{"formula": "orthorhombic MgRh₂O₄", "sg": "Pnma, no. 62", "xc": "DFT-r2SCAN", "minimum Rh–O interatomic distance [Å]": 1.97, "minimum Mg–O interatomic distance [Å]": 2.11}
{"formula": "monoclinic C₁₄H₈Fe₂N₂O₈Se₂", "sg": "P2₁, no. 4", "xc": "r2SCAN+rVV10", "minimum H–C interatomic distance [Å]": 1.08, "minimum C–O interatomic distance [Å]": 1.15, "minimum N–O interatomic distance [Å]": 1.23, "minimum N–C interatomic distance [Å]": 1.38, "minimum Fe–C interatomic distance [Å]": 1.75, "minimum C–Se interatomic distance [Å]": 2.01}
{"formula": "monoclinic CrFe₃P₄", "sg": "Pm, no. 6", "xc": "DFT-r2SCAN", "minimum Fe–P interatomic distance [Å]": 2.22, "minimum Cr–P interatomic distance [Å]": 2.28}
{"formula": "NaCaPaO4", "sg": "Imma", "xc": "DFT-r2SCAN", "minimum Pa–O interatomic distance [Å]": 2.08, "minimum Ca–O interatomic distance [Å]": 2.35, "minimum Na–O interatomic distance [Å]": 2.40}
{"formula": "monoclinic LiCrO₃F", "sg": "C2/m, no. 12", "xc": "DFT-r2SCAN", "minimum Cr–O interatomic distance [Å]": 1.59, "minimum Cr–F interatomic distance [Å]": 1.73, "minimum Li–O interatomic distance [Å]": 1.94}
{"formula": "monoclinic Pb₅Ga₂Cl₁₂", "sg": "C2/m, no. 12", "xc": "r2SCAN+rVV10", "minimum Ga–Cl interatomic distance [Å]": 2.69, "minimum Pb–Cl interatomic distance [Å]": 2.82}
{"formula": "rhombohedral YZr₃Co₈", "sg": "R3m, no. 160", "xc": "DFT-r2SCAN", "dNN(Co–Co) [Å]": 2.45, "minimum Zr–Co interatomic distance [Å]": 2.85, "minimum Y–Co interatomic distance [Å]": 2.90}
{"formula": "orthorhombic Y₄O₄Se₃", "sg": "Amm2, no. 38", "xc": "DFT-r2SCAN", "minimum Y–O interatomic distance [Å]": 2.20, "dNN(Se–Se) [Å]": 2.46}
{"formula": "Ca6Bi2ON", "sg": "Fm-3m", "xc": "DFT-r2SCAN", "minimum Ca–N interatomic distance [Å]": 2.41, "minimum Ca–O interatomic distance [Å]": 2.45, "minimum Ca–Bi interatomic distance [Å]": 3.44}
{"formula": "huntite-type GdAl₃(BO₃)₄", "xc": "DFT-r2SCAN", "minimum B–O interatomic distance [Å]": 1.36, "minimum Al–O interatomic distance [Å]": 1.86, "minimum Gd–O interatomic distance [Å]": 2.34}
{"formula": "tetragonal SrGaAl", "sg": "P4/nmm, no. 129", "xc": "DFT-r2SCAN", "minimum Ga–Al interatomic distance [Å]": 2.71, "minimum Sr–Ga interatomic distance [Å]": 3.24}
{"formula": "N2S3O2", "sg": "C2/c", "xc": "r2SCAN+rVV10", "minimum S–O interatomic distance [Å]": 1.47, "minimum N–S interatomic distance [Å]": 1.54}
{"formula": "orthorhombic Nb₂VSn", "sg": "Ama2, no. 40", "xc": "DFT-r2SCAN", "minimum Nb–V interatomic distance [Å]": 2.58, "dNN(Nb–Nb) [Å]": 2.60, "minimum V–Sn interatomic distance [Å]": 2.89}
{"formula": "hexagonal Ba₃Sn", "sg": "P6₃/m, no. 176", "xc": "DFT-r2SCAN", "minimum Ba–Sn interatomic distance [Å]": 3.56}
{"formula": "cubic MgHfRhPd", "sg": "F4̄3m, no. 216", "xc": "DFT-r2SCAN", "minimum Hf–Rh interatomic distance [Å]": 2.77, "minimum Mg–Pd interatomic distance [Å]": 2.77, "minimum Mg–Rh interatomic distance [Å]": 2.77}
{"formula": "Bi4SnSe7", "sg": "P-3m1", "xc": "r2SCAN+rVV10", "minimum Bi–Se interatomic distance [Å]": 2.85, "minimum Sn–Se interatomic distance [Å]": 2.97}